Calculated properties

At the PBEsol level, Ag₄Cl₃Br (P4/mmm) shows a unit cell volume of 153.3 Å³, a number of formula units Z of 1 and a volume per atom of 19.16 Å³.

According to r2SCAN, Ga₄Co₅Fe (P4/mmm) has a unit cell volume (10 atoms) of 116.3 Å³ and a volume per atom of 11.63 Å³.

At the PET-OMAD-S (machine-learned potential) level, CrB-type VB shows a unit cell volume (Z = 4) of 70.88 Å³.

At the HSE06 level, LuSeO₃F (P2₁/m) shows a unit cell volume of 193.8 Å³ and a number of formula units Z of 2.

At the PBEsol level, RuMo₂Ti (I4/mmm) shows a unit cell volume (16 atoms) of 236.6 Å³.

According to r2SCAN, Y2Ir3PtGe4 (P-4m2) has a unit cell volume (10 atoms) of 178.4 Å³.

According to PBEsol, Tl2PdCl4 (P4/mmm) has a unit cell volume of 205.8 Å³, a number of formula units Z of 1 and a volume per atom of 29.41 Å³.

At the PBEsol level, AlTa (P4/mmm) shows a unit cell volume of 32.78 Å³ and a number of atoms in the cell of 2.

At the r2SCAN level, TaZr₂C₂ (P3̄m1) shows a unit cell volume of 72.90 Å³ and a number of formula units Z of 1.

At the SOGGA11 level, NiIr₂PtGe₄ (Pm) shows a unit cell volume (8 atoms) of 126.0 Å³.

According to PBEsol, Lu₄CO₃ (Cmmm) has a unit cell volume (16 atoms) of 208.8 Å³.

At the MACE-MPA-0+D3(BJ) (machine-learned potential) level, CaTaNO2 (I4/mcm) shows a unit cell volume (20 atoms) of 247.0 Å³.